Computed values

Ni$_{3}$PtGe$_{4}$ (Pm, #6) | r²SCAN | distance to the convex hull 7 meV/atom | cohesive energy 4.71 eV per atom | density of states at the Fermi level 0.32 per eV per atom | unenhanced Sommerfeld coefficient γ 6.00 mJ/(mol K²) | mass density 9.73 g/cm3 | formation energy E$_{f}$ calculated with spin–orbit coupling (SOC) -0.307 eV per atom
Sc6Ni5Ge (Cmmm) | r²SCAN | distance to the convex hull 57 meV/atom | cohesive energy 4.79 eV per atom | density of states at the Fermi level 0.68 per eV per atom | unenhanced Sommerfeld coefficient γ 19.1 mJ/(mol K²) | mass density 5.46 g/cm3
Hf$_{5}$Co$_{2}$ (C2/c, #15) | r²SCAN | distance to the convex hull 78 meV/atom | cohesive energy 6.05 eV per atom | density of states at the Fermi level 0.75 per eV per atom | unenhanced Sommerfeld coefficient γ 12.46 mJ/(mol K²) | mass density 12.64 g/cm3 | formation energy E$_{f}$ calculated with spin–orbit coupling (SOC) -0.166 eV per atom
Sc$_{3}$MoC$_{3}$ (Cmcm, #63) | r²SCAN | distance to the convex hull 50 meV/atom | cohesive energy 6.33 eV per atom | density of states at the Fermi level 0.53 per eV per atom | unenhanced Sommerfeld coefficient γ 8.82 mJ/(mol K²) | mass density 4.51 g/cm3